Computed values

1. KIn2TiBr6 [P-1, #2]: r2SCAN+U+rVV10 modulus of the indium nuclear quadrupole coupling e²Qq/h 52.2 MHz, frequency of the uppermost In NQR line 8.62 MHz, main component Vzz of the EFG tensor at Ti 7.44 ×10²¹ V/m², (Vxx − Vyy)/Vzz at the Ti site 0.11, modulus of the titanium nuclear quadrupole coupling e²Qq/h 44.4 MHz, frequency of the uppermost Ti NQR line 9.51 MHz